GeBiSbTe4 (I-4m2) by PBE → unit-cell volume (Z = 2) 464.5 Å³
hexagonal La2Ni2I (P6_3/mmc, no. 194) by r²SCAN → unit cell volume 261.8 Å³, number of formula units Z 2
monoclinic AlB2N2As (Cm, no. 8) by PBEsol → unit-cell volume 184.5 Å³, number of atoms in the cell 12, volume per atom 15.37 Å³
cubic Sr2FeH6 (Fm-3m, no. 225) by PBE → cell volume 412.9 Å³, number of formula units Z 4